Simulation summary

* triclinic KSb$_{2}$(PO$_{4}$)(SO$_{4}$)$_{2}$ (P$\bar{1}$), p-type conduction: HSE06 + spin-orbit coupling highest power factor over relaxation time (300 K) 9.2 ×10¹⁰ W/(m K² s), highest power factor over relaxation time (600 K) 11 ×10¹⁰ W/(m K² s), highest power factor over relaxation time (900 K) 12 ×10¹⁰ W/(m K² s)
* hexagonal Ba$_{2}$Ge$_{5}$Si$_{3}$O$_{18}$ (P$\bar{6}$), p-type conduction: HSE06 + spin-orbit coupling highest power factor over relaxation time (300 K) 10 ×10¹⁰ W/(m K² s), highest power factor over relaxation time (600 K) 14 ×10¹⁰ W/(m K² s), highest power factor over relaxation time (900 K) 15 ×10¹⁰ W/(m K² s)
* hexagonal NaSrP (P$\bar{6}$2m), p-type conduction: r2SCAN + spin-orbit coupling highest power factor over relaxation time (300 K) 10 ×10¹⁰ W/(m K² s), highest power factor over relaxation time (600 K) 28 ×10¹⁰ W/(m K² s), highest power factor over relaxation time (900 K) 43 ×10¹⁰ W/(m K² s)
* Sr7W4O19 (C2/m), electrons: r2SCAN + spin-orbit coupling highest power factor over relaxation time (300 K) 14 ×10¹⁰ W/(m K² s), highest power factor over relaxation time (600 K) 23 ×10¹⁰ W/(m K² s), highest power factor over relaxation time (900 K) 26 ×10¹⁰ W/(m K² s)
* orthorhombic LaScO$_{3}$ (Pnma), conduction-band electrons: HSE06 + spin-orbit coupling highest power factor over relaxation time (300 K) 6.5 ×10¹⁰ W/(m K² s), highest power factor over relaxation time (600 K) 23 ×10¹⁰ W/(m K² s), highest power factor over relaxation time (900 K) 37 ×10¹⁰ W/(m K² s)
* rhombohedral K$_{5}$CuSb$_{2}$ (R$\bar{3}$m), p-type conduction: r2SCAN + spin-orbit coupling (remark: The undoped crystal's own electrons and holes change the coefficient by 10 μV/K or more up to 10¹⁸ per cm³ at 900 K, and the second set's often at heavier doping and lower temperature too. Those values hang on the gap, and on giving electrons and holes the same relaxation time. r2SCAN usually makes a gap too narrow. HSE06 gives these bands a gap of 1.34 eV) highest power factor over relaxation time (300 K) 6.4 ×10¹⁰ W/(m K² s), highest power factor over relaxation time (600 K) 13 ×10¹⁰ W/(m K² s), highest power factor over relaxation time (900 K) 15 ×10¹⁰ W/(m K² s)
* monoclinic SbAs$_{3}$Se$_{6}$ (P2$_{1}$/m), p-type conduction: r2SCAN + spin-orbit coupling (remark: The undoped crystal's own electrons and holes change the coefficient by 10 μV/K or more up to 10¹⁸ per cm³ at 600 K and up to 10¹⁹ at 900 K, and the second set's often at heavier doping and lower temperature too. Those values, of which some even have their sign reversed, hang on the gap, and on giving electrons and holes the same relaxation time. r2SCAN usually makes a gap too narrow. HSE06 gives these bands a gap of 0.91 eV) highest power factor over relaxation time (300 K) 9.2 ×10¹⁰ W/(m K² s), highest power factor over relaxation time (600 K) 16 ×10¹⁰ W/(m K² s), highest power factor over relaxation time (900 K) 21 ×10¹⁰ W/(m K² s)
* Cu2In2Te3S (C2), holes: r2SCAN + spin-orbit coupling (remark: The undoped crystal's own electrons and holes change the coefficient by 10 μV/K or more up to 10¹⁸ per cm³ at 600 K and up to 10¹⁹ at 900 K, and the second set's often at heavier doping and lower temperature too. Those values, of which some even have their sign reversed, hang on the gap, and on giving electrons and holes the same relaxation time. r2SCAN usually makes a gap too narrow. HSE06 gives these bands a gap of 0.85 eV) highest power factor over relaxation time (with a coefficient of at least 100 microvolt per K, 300 K) 5.9 ×10¹⁰ W/(m K² s), highest power factor over relaxation time (with a coefficient of at least 100 microvolt per K, 600 K) 24 ×10¹⁰ W/(m K² s)